At the PET-OMAD-S (machine-learned potential) level, Hf₂CN (R-3m, rhombohedral) shows a unit cell volume (hexagonal axes, 12 atoms) of 141.8 Å³ and a volume per atom of 11.81 Å³.

According to r2SCAN+rVV10, C₈H₆N₄O₂ (P2₁/c, monoclinic) has a cell volume of 756.0 Å³ and a number of atoms in the cell of 80.

At the PET-OMAD-S (machine-learned potential) level, half-Heusler ZrIrSb shows a unit cell volume of 249.5 Å³ and a number of atoms in the cell of 12.

At the r2SCAN+rVV10 level, La₂MgSnTe₆ (P2₁/c, monoclinic) shows a unit cell volume (40 atoms) of 1246 Å³ and a volume per atom of 31.15 Å³.